Simulation summary

r2SCAN meta-GGA gives La3PdCu2In3 [P-62m] a CIELAB lightness L* of 80, a CIELAB a* of -2, a CIE b* of 4 and a chroma C* of 5. r2SCAN meta-GGA predicts that monoclinic Al2 Cu3 Ga1 Se6 [C2, No. 5] has a powder d_eff of 14.8 pm/V, a largest second-harmonic generation d coefficient for all-parallel polarisations of 21.4 pm/V and a Miller's rule coefficient Δ of 0.049 pm/V. HSE06 hybrid DFT gives Si on Hf's site next to a vacancy of O in HfZrO4 [Pc] (an ordered alloy) a spin magnetic moment in the +2 charge state of 0 Bohr magnetons, a spin magnetic moment in the 0 charge state of 0 Bohr magnetons, a spin magnetic moment in the -1 charge state of 1 Bohr magnetons and a spin magnetic moment in the -2 charge state of 0 Bohr magnetons. HSE06 hybrid DFT predicts that FrTlO [C2/m] has a calculated Eg (direct) of 2.29 eV, a calculated Eg (with SOC) of 1.90 eV and a calculated min. direct gap (incl. SOC) of 2.25 eV. r²SCAN with HSE06 band edges predicts that a missing vanadium atom in orthorhombic Ba2 N3 V1 [Cmce, No. 64] (at the chemical potential limit most favorable to the defect) (remark: further charges may be stable) has an E_form at the VBM (q = +3) of 0.47 eV, an E_form at the VBM (q = +2) of 1.28 eV, an E_form at the VBM (q = +1) of 1.72 eV, an E_form at the VBM (q = 0) of 3.29 eV, an E_form at the VBM (q = -2) of 6.94 eV and an E_form at the VBM (q = -3) of 9.47 eV. r²SCAN+U gives orthorhombic Ba4 Ca1 Mo3 O12 [Immm, No. 71] a first-order pressure coefficient of the electronic gap of -17.4 meV/GPa, a calculated hydrostatic deformation potential of the gap (dE_g/dlnV) of 2.52 eV, a d ln μ/d ln V of the magnetic moment μ of 0.53 and a bulk modulus of 145 GPa. r2SCAN meta-GGA gives tetragonal Ag4 Ga1 [I4/m, No. 87] (remark: metallic, and in good metals electrons carry most of the heat) a B/G of 5.26, a longitudinal sound velocity of 3.55 km s⁻¹, a transverse sound velocity of 1.38 km s⁻¹, an average sound velocity of 1.57 km s⁻¹, a T_Debye of 182 K and a minimum lattice thermal conductivity of 0.53 W/m-K. r2SCAN meta-GGA predicts that monoclinic Mn1 O8 Pd2 Zn2 [C2/m, No. 12] has an average volume of zinc atoms by Bader partitioning of 10.0 Å³, an average volume of manganese atoms by Bader partitioning of 6.6 Å³, an average volume of palladium atoms by Bader partitioning of 10.9 Å³ and an average volume of oxygen atoms by Bader partitioning of 11.6 Å³. r²SCAN+rVV10 gives rhombohedral Ir1 Pd1 Te6 [R-3, No. 148] a calculated Eg (with SOC) of 0.00 eV. r2SCAN meta-GGA gives half-Heusler TmNiBi a V/N of 22 A^3/atom. HSE06 hybrid DFT gives hexagonal F1 O12 Ra5 V3 [P63/m, No. 176] a calculated Eg (direct) of 5.65 eV. r2SCAN meta-GGA gives SrTiSi2O7 [Cmcm] a vibrational free energy F_vib at T = 50 K of 86 meV atom⁻¹, a vibrational free energy F_vib at T = 100 K of 85 meV atom⁻¹, a vibrational free energy F_vib at T = 200 K of 76 meV atom⁻¹, a vibrational free energy F_vib at T = 298 K of 62 meV atom⁻¹, a vibrational free energy F_vib at T = 600 K of -16 meV atom⁻¹ and a vibrational free energy F_vib at T = 1000 K of -170 meV atom⁻¹. r2SCAN meta-GGA predicts that monoclinic Al3 Au2 Sr1 [C2/m, No. 12] has a nearest-neighbour bond length d(Au–Al) of 2.50 Å and a nearest-neighbour bond length d(Sr–Au) of 3.27 Å. r2SCAN meta-GGA predicts that tetragonal Ga1 Ir1 Rh2 Y4 [P4/mmm, No. 123] has a second-order elastic constant C11 of 158 GPa, a second-order elastic constant C12 of 77.9 GPa, a second-order elastic constant C13 of 86.1 GPa, a second-order elastic constant C33 of 146 GPa, a second-order elastic constant C44 of 42.8 GPa and a second-order elastic constant C66 of 26.8 GPa. r²SCAN+rVV10 predicts that rhombohedral O2 Rb1 Tb1(10-11) surface [R-3m, No. 166] has a surface energy σ of 1.0 J/m^2. r2SCAN meta-GGA predicts that Zr4Pd2N [Fd-3m] has an electron-phonon resistivity at 300 K of 150 μΩ-cm. r²SCAN+DMFT at 600 K with a fixed double counting, paramagnetic predicts that hexagonal Ge1 Mn3 V2 [P63/mmc, No. 194] has a paramagnetic DMFT band gap of 0.0 eV, a maximum DMFT instantaneous local moment √⟨m_z²⟩ of 2.30 Bohr magnetons and a maximum persistent local magnetic moment along one axis in the paramagnetic state (DMFT) of 1.20 Bohr magnetons. r2SCAN meta-GGA gives orthorhombic Cu4 Ge4 U3 [Immm, No. 71] an average volume of uranium atoms by Bader partitioning of 21.4 Å³, an average volume of copper atoms by Bader partitioning of 13.9 Å³ and an average volume of germanium atoms by Bader partitioning of 19.8 Å³. r²SCAN+U gives monoclinic Mn1 O5 Sr1 Ta1 [C2/c, No. 15] a spacing between the uppermost valence band and the next one of like spin of 0.11 eV. r2SCAN meta-GGA predicts that tetragonal ordered In0.2Ga0.4Al0.4P [I-4m2, No. 119] has a density ρ of 3.592 g/cm3, a mean nearest-neighbour (NN) spacing of 2.389 Å, an a of 3.923 Å, a unit-cell edge length c of 27.83 Å and an average P-site bond length (4 nearest neighbors) of 2.406 Å. r2SCAN meta-GGA predicts that monoclinic Sc5 Se6 [C2/m, No. 12] has a bulk elastic modulus of 72 GPa. r²SCAN+U predicts that triclinic Ba1 Bi1 Co1 O4 [P-1, No. 2] has a Co 3d orbital occupancy per atom of 6.9, an occupied Co 3d band centre relative to the VBM of -4.06 eV, an O 2p orbital occupancy per atom of 5.1 and an occupied O 2p band centre relative to the VBM of -2.24 eV. r²SCAN+rVV10 gives Ta5Se2 [I4/mmm] a Ta 5d orbital occupancy per atom of 4.0, a normalized first moment of the occupied Ta 5d projected density of states about EF of -2.35 eV, a Se 4p orbital occupancy per atom of 4.4 and a normalized first moment of the occupied Se 4p projected density of states about EF of -5.00 eV. r²SCAN shifted to the HSE06 gap + spin-orbit coupling gives Cs2TlSbF6 [R3] a refractive index in the long-wavelength limit of 1.68, a high-frequency dielectric constant of 2.81, a n(589 nm) of 1.71, a birefringence Δn at long wavelengths of 0.022, a birefringence value (Δn) at λ = 589 nm of 0.028 and a Vd of 28.